DFT results

compound	space group	system	functional	remark	result	experiment
non-crystalline Te₀.₆Si₀.₂₃As₀.₁₇	-	-	r2SCAN+rVV10	a learned potential made the glass; this method failed its lab check; its conductivities tend to be low	AF thermal conductivity at 100 K 0.108 W m-1 K-1; AF thermal conductivity at 150 K 0.113 W m-1 K-1; AF thermal conductivity at 200 K 0.115 W m-1 K-1; AF thermal conductivity at 250 K 0.116 W m-1 K-1; AF thermal conductivity at 400 K 0.118 W m-1 K-1; AF thermal conductivity at 500 K 0.118 W m-1 K-1	-
CuAu5In2	Pbam	-	r²SCAN	-	abs. cross section per particle volume (small sphere in water, 400–700 nm) 20 μm²/μm³; abs. cross section per particle volume (small sphere in water, 700–1350 nm) 2.6 μm²/μm³	-
Sr3Zn2Ga2	C2/m	-	r²SCAN	-	unscreened plasma frequency 3.02 eV; rms band velocity at the Fermi level 3.96 ×10⁵ m/s; product of electrical resistivity ρ and carrier mean free path λ 23.2 ×10⁻¹⁶ Ω m²; minimum plasma energy ħω_p 1.97 eV; maximum Drude plasma frequency 3.51 eV; resistivity–mean free path product along the best axis 16.8 ×10⁻¹⁶ Ω m²	-
KMgP	P4/nmm	-	r²SCAN	-	formation energy -0.81 eV/atom	-
Hg5Se4Te	Immm	-	PBEsol	-	V/N 23.8 Å³/atom	-
ZnS	No. 156	-	HSE06	-	cell parameter a 3.838 Å; cell length c 31.37 Å; volumetric mass density 4.044 g/cm3; average nearest-neighbor distance 2.350 Å	ZnS (wurtzite, P63mc): density = 4 g/cm³ (293 to 298 K)
KSrInAs₂	No. 12	-	HSE06	-	calculated direct gap E_g^dir 0.80 eV; bandgap calculated with spin–orbit coupling (SOC) 0.76 eV	-
Y₈AsP₃Se₄	No. 166	-	r²SCAN	-	band center ε_3p − E_F of occupied P states -3.43 eV; Se 4p orbital occupancy per atom 4.7; band center ε_4p − E_F of occupied Se states -4.72 eV	-
YW₂MoO₈	No. 13	-	r2SCAN+U	-	mean net atomic charge of Y from Bader analysis 2.28 e; mean net atomic charge of W from Bader analysis 2.88 e; mean net atomic charge of Mo from Bader analysis 2.04 e; mean net atomic charge of O from Bader analysis -1.26 e	-
HfPtGe	No. 62	-	PBEsol	-	volumetric mass density 14.95 g/cm3; energy above the lowest-energy combination of other phases 21 meV per atom; total density of states (TDOS) at E_F 0.07 per eV per atom	-
Cu₂CdTiSTe₃	No. 8	-	PBEsol	-	V/N 25.6 Å³/atom	-
Ta₃MnRu₄	No. 47	-	r²SCAN	-	mean net atomic charge of Ta from Bader analysis 1.28 e; mean net atomic charge of Mn from Bader analysis 0.68 e; mean net atomic charge of Ru from Bader analysis -1.13 e	-
Fm-3m TaC(100) on top of P2/c ScNbO₄(010)	-	-	r2SCAN+rVV10	this method failed a lab check: work of separation	ideal work of separation (W_sep) 1.19 J/m^2	-
AgCu₂In₄	No. 166	-	PBEsol	-	V/N 20.3 Å³/atom	-
LaCrO₄	No. 141	-	r2SCAN+U	-	mean net atomic charge of La from Bader analysis 2.25 e; mean net atomic charge of Cr from Bader analysis 2.12 e; mean net atomic charge of O from Bader analysis -1.09 e	-
Fe₆O₇F₅	No. 5	evaluated at temperature T = 300 K	r2SCAN+U	-	median phonon group velocity (heat-carrying modes, minimum-κ direction) 2.0 km s⁻¹; median phonon scattering time for heat-carrying modes in the direction of poorest heat conduction 5.1 ps	-
BaPt₂Ge	No. 59	-	r²SCAN	-	ε′(633 nm) -3.0; imaginary permittivity ε″ at 633 nm 15	-
Mg₈Bi	No. 139	-	OFR2	-	near-Fermi-level density of states (DOS, window half-width ≈ 0.2 eV) 0.408 states/eV per atom	-
MgCr₂O₆	No. 12	-	r2SCAN+U	-	T_MFA 106 K; T_CW 102 K; total magnon bandwidth W_mag 90 meV; max. magnon speed 3.7 km s⁻¹; min. magnon speed 0.33 km s⁻¹	-
MgAl₂GeN₄	No. 121	-	r²SCAN	-	mean net atomic charge of Mg from Bader analysis 1.69 e; mean net atomic charge of Al from Bader analysis 2.48 e; mean net atomic charge of Ge from Bader analysis 2.03 e; mean net atomic charge of N from Bader analysis -2.17 e	-
Sr₂NiPt₃Sb₄	No. 115	-	r²SCAN	-	R at λ = 450 nm 37 %; R at λ = 550 nm 44 %; R at λ = 633 nm 50 %; R at λ = 650 nm 51 %	-
HfSeS/InSe heterobilayer	-	-	HSE06 with r2SCAN's spin-orbit shift	-	calculated band gap of InSe 2.388 eV; calculated band gap of HfSeS 1.411 eV	-
K₂BeGeCl₆	No. 146	-	PET-OMat-S (machine-learned potential)	-	formation energy -1.65 eV/atom	-
Pt2AgZn	R-3m	-	r²SCAN	-	V/N 15.3 Å³/atom	-
Ti₂Pt	No. 139	-	PET-OMat-S (machine-learned potential)	-	formation energy -0.70 eV/atom	-
CoTiAl₆	No. 187	-	PBEsol	-	V/N 15.5 Å³/atom	-
TiPt2Cu	I4/mmm	-	r²SCAN	-	λ_dip (reflectance) 700 nm; reflectivity at the bottom of the spectral dip 53 %	-
TaNb₅C₆	No. 38	-	r²SCAN	-	volumetric mass density 8.570 g/cm3; average nearest-neighbor distance 2.267 Å; cell parameter a 5.728 Å; b 3.057 Å; cell length c 15.88 Å; average C-site bond length (6 nearest neighbors) 2.273 Å	-
RbMgCrF₆(11-20) surface	No. 149	5.2 Å thin film	PBEsol+U	-	maximum local spin moment 2.808 μ_B	-
CsUWO6	Imma	-	r2SCAN+U	-	calculated bandgap energy 1.53 eV	-
Sr₃Be₂O₅	No. 14	n-type carriers	r2SCAN + SOC	-	absolute Seebeck coefficient S(T = 900 K) at doping level N = 1e+18 cm⁻³ -538 μV/K; absolute Seebeck coefficient S(T = 900 K) at doping level N = 1e+19 cm⁻³ -341 μV/K; absolute Seebeck coefficient S(T = 900 K) at doping level N = 1e+20 cm⁻³ -160 μV/K	-
MnCo	No. 221	under uniaxial strain of +1.5% in the [001] direction	MS1	-	magnetic moment per atom 2.04 μB/atom	-